First-principles data

## SrCaAl (Pnma)
DFT (r2SCAN) results
states at the Fermi level: 0.73 per eV per atom

## amorphous 68.7ZnO–28.7GeO2–2.6Al2O3 (mol%)
r²SCAN+rVV10 results
remark: a learned potential made the glass
mean Born charge (Al): 2.78 e
mean Born charge (Ge): 3.38 e
mean Born charge (O): -1.92 e
mean Born charge (Zn): 2.11 e

## Sc5Fe2Cu (I4/mcm, tetragonal)
DFT (r2SCAN) results
magnetic moment: 0.18 μB per atom

## Na8GdGa6Ge5O24(CH4)(BH4) (P2, monoclinic)
hybrid DFT (HSE06) results
theoretical least direct gap: 4.92 eV